Computed values

Task: estimate the DFT-r2SCAN result for Cr$_2$GaC (P6$_3$/mmc).
Answer: Cr 3d projected DOS at the Fermi level (states/eV per Cr atom) 0.60, Ga 4s projected DOS at the Fermi level (states/eV per Ga atom) 0.009, Ga 4p projected DOS at the Fermi level (states/eV per Ga atom) 0.14 and C 2p projected DOS at the Fermi level (states/eV per C atom) 0.083

Task: estimate the DFT-r2SCAN result for SrMg$_2$CrN$_4$ (Pmn2$_1$).
Answer: elastic modulus c$_{11}$ 184 GPa, elastic modulus c$_{12}$ 114 GPa, elastic modulus c$_{13}$ 94.3 GPa, elastic modulus c$_{22}$ 138 GPa, elastic modulus c$_{23}$ 50.0 GPa and elastic modulus c$_{33}$ 206 GPa

Q: What does r2SCAN, from the optical spectrum give for Li$_3$MgHf$_{12}$N$_{16}$ (Immm)?
A: The ħω_p (Drude) is 5.10 eV.

Q: What does DFT-HSE06 give for In2TaBr8 (P-1)?
A: The calculated E$_{gap}$ is 1.16 eV.

Task: estimate the r2SCAN with the coupling to phonons result for Pr$_3$Pt$_8$Ga$_3$ (Immm).
Answer: linear specific heat coefficient at the r2SCAN level 33.11 mJ/(mol K²)

Task: estimate the r2SCAN+rVV10 with HSE06 band edges result for the W (110)–β-gallia-structured Ga$_2$O$_3$ (100) interface.
Answer: Schottky barrier height for electrons 0.72 eV
When W on Ga2O3 (β) is measured, the Schottky barrier for electrons is 0.91 eV (n-type, doping 5-8E18 per cm3, e-beam evaporated contact, ideality factor 1.40, I-V).

Task: estimate the DFT-r2SCAN result for LiZrSe2 (P-3m1).
Answer: square root of the per-axis mean-square displacement (MSD) of Li at 298 K 0.157 angstrom, square root of the per-axis mean-square displacement (MSD) of Zr at 298 K 0.118 angstrom and square root of the per-axis mean-square displacement (MSD) of Se at 298 K 0.095 angstrom

Q: What does HSE06+D3 give for 1T-HfSe2 (P-3m1) (+3% uniaxial strain along [0001], other dimensions held)?
A: The mean NN distance is 2.661 angstrom, the distance from selenium to the closest atom in its first coordination shell is 2.661 angstrom and the first-shell Se bond distance (max.) is 2.661 angstrom.

Task: estimate the PET-OMAD-S+D3(BJ) (machine-learned potential) result for CuInBr$_4$ (I$\bar{4}$).
Answer: bulk modulus B$_0$ 18 GPa

Q: What does optPBE-vdW give for LuScMn$_2$Ru$_2$Si$_2$Ge$_2$ (C222) (1/1 superlattice)?
A: The mean density of states in a window of roughly ±0.4 eV centred on E$_F$ is 0.506 states/eV per atom, the spin polarisation near the Fermi level is -3.95 % and the maximum site-projected spin moment is 2.637 μB.

Task: estimate the r2SCAN with HSE06 band edges result for a gallium interstitial in ordered Ga$_{0.5}$Al$_{1.5}$O$_3$ (R$\bar{3}$) (remark: further charges may be stable).
Answer: trap level E$_t$ − E$_v$ (3+/+) 5.46 eV and trap depth E$_c$ − E$_t$ (3+/+) 1.42 eV

Task: estimate the DFT-r2SCAN result for SrCaMoO$_5$ (P1).
Answer: E$_{form}$ -2.81 eV/atom